DFT results

1. CsRb2LaF6 in C2/m: PET-MAD-S 1.6 (machine-learned potential) unit cell volume (20 atoms) 483.1 Å³
2. Cs2WBr6 (cesium hexabromotungstate(IV)) in Fm-3m: r²SCAN+U+rVV10 unit cell volume 1218 Å³, number of formula units Z 4
3. CaCd in Pnma: r²SCAN unit cell volume (Z = 4) 238.5 Å³
4. Sc4Ru3Ir in Im-3m: PBEsol unit cell volume (Z = 2) 255.3 Å³
5. Ge10SSeTe8 in C2/m: PET-OMat-S (machine-learned potential) unit-cell volume 1059 Å³, number of formula units Z 2, volume per atom 26.48 Å³
6. K2Li4AsSb in Pmm2: PET-MAD-S 1.6 (machine-learned potential) unit cell volume (8 atoms) 200.7 Å³
7. Cd3In in Pm-3m: r²SCAN unit cell volume 90.71 Å³, number of atoms in the cell 4
8. KAgSe2 in C2/c: r²SCAN+rVV10 unit cell volume (Z = 4) 424.3 Å³
9. anatase hafnia: PBEsol unit cell volume (Z = 4) 167.0 Å³
10. AuCu in R-3m: EAM (force field) unit cell volume (hexagonal axes, Z = 3) 87.91 Å³
11. EuRhGaGe in Pnma: r²SCAN volume of the unit cell 316.6 Å³, number of atoms in the cell 16, volume per atom 19.79 Å³
12. In4GaAs2Sb3 in R3m: HSE06 unit cell volume (hexagonal axes) 935.9 Å³, number of formula units Z 3, volume per atom 31.20 Å³
13. AuCuBr6 in R-3: PBEsol cell volume V (hexagonal axes, Z = 3) 624.0 Å³, volume per atom 26.00 Å³
14. BaNi5As3 in Cmcm: r²SCAN volume of the unit cell 556.6 Å³, number of formula units Z 4
15. NaGe (sodium germanide) in C2/c: r²SCAN volume of the unit cell (32 atoms) 788.5 Å³
16. BaRh12P6 in R-3m: r²SCAN cell volume V (hexagonal axes) 880.1 Å³, number of atoms in the cell 57, volume per atom 15.44 Å³